Simulation summary

CaIr2Ga2 [P4/nmm] | DFT (r2SCAN) | incompressibility 133 GPa
strontium scandium oxide SrSc₄O₆ [Cmcm, No. 63] | DFT (r2SCAN) | incompressibility 159 GPa
cadmium mercury zinc selenide CdHgZnSe₃ [Pmm2, No. 25] | DFT-PBEsol | incompressibility 55 GPa
ZnIn2GeO6 [R3] | SevenNet-l3i5+D3(BJ) (machine-learned potential) | incompressibility 140 GPa
NaCoO2 [P63mc] | r²SCAN+U | incompressibility 157 GPa
uranium oxide U₂O₃ [P3̄m1, No. 164] | r²SCAN+U | incompressibility 125 GPa
Cr2 S3 Se1 [P3m1, No. 156] | r²SCAN+rVV10 | incompressibility 41 GPa
Ge1 Na2 P2 [Ibam, No. 72] | r²SCAN+rVV10 | incompressibility 33 GPa